Calculations on GaAuMgCa in Cmc21 with r2SCAN yield a bare plasma frequency ω_pl of 4.37 eV, a r.m.s. Fermi speed of 6.44 ×10⁵ m/s, a product of electrical resistivity ρ and carrier mean free path λ of 17.5 ×10⁻¹⁶ Ω m², a minimum plasma frequency of 3.59 eV, a highest plasma frequency ω_p in any direction of 5.01 eV and a product of resistivity and electron mean free path along the most favourable axis of 13.8 ×10⁻¹⁶ Ω m². With r2SCAN, we obtain for Al7ZnCa2 in P-4m2 a bare plasma frequency ω_pl of 4.28 eV, a r.m.s. Fermi speed of 8.07 ×10⁵ m/s, a product of electrical resistivity ρ and carrier mean free path λ of 23.4 ×10⁻¹⁶ Ω m², a minimum plasma frequency of 2.14 eV, a highest plasma frequency ω_p in any direction of 5.01 eV and a product of resistivity and electron mean free path along the most favourable axis of 17.4 ×10⁻¹⁶ Ω m². Calculations on TiRh3Sr8O16 in I-42m with r2SCAN yield a bare plasma frequency ω_pl of 1.48 eV, a r.m.s. Fermi speed of 1.94 ×10⁵ m/s, a product of electrical resistivity ρ and carrier mean free path λ of 52.2 ×10⁻¹⁶ Ω m², a minimum plasma frequency of 0.11 eV, a highest plasma frequency ω_p in any direction of 1.81 eV and a product of resistivity and electron mean free path along the most favourable axis of 35.0 ×10⁻¹⁶ Ω m². With r2SCAN, we obtain for La3Ag4Au4 in Immm a bare plasma frequency ω_pl of 3.75 eV, a r.m.s. Fermi speed of 4.81 ×10⁵ m/s, a product of electrical resistivity ρ and carrier mean free path λ of 18.5 ×10⁻¹⁶ Ω m², a minimum plasma frequency of 3.32 eV, a highest plasma frequency ω_p in any direction of 4.15 eV and a product of resistivity and electron mean free path along the most favourable axis of 15.3 ×10⁻¹⁶ Ω m².